Calculated properties

[PBEsol+SOC] Mn₅Fe₄Rh (P4/mmm, No. 123) (remark: another spin order may be lower): net magnetic moment = 16.05 μB per formula unit
[LDA] Ba2LaPt2 (P-3m1): total magnetic moment = 0.00 μB/formula unit
[HSE06+D3] Rb₆OSe₂ (P-3m1, No. 164): total magnetic moment = 0.00 μB per formula unit
[GGA-PBE] Mn₁₅Co (Pm-3m, No. 221) (remark: another spin order may be lower): net moment per formula unit = 16.89 μB
[r²SCAN] Sc₆Zr₂O (P-3m1, No. 164): magnetic moment = 0.00 μB/formula unit
[r²SCAN] Cs₂SnF₄ (Cmcm, No. 63): magnetic moment per formula unit = 0.00 μB
[PBE+U] SrVGe₃O₉ (P-6c2, No. 188): magnetic moment = 0.00 μB/formula unit
[revTPSS] Fe2Cu2InAl (P-6m2) (remark: another spin order may be lower): total spin moment = 4.80 μB/formula unit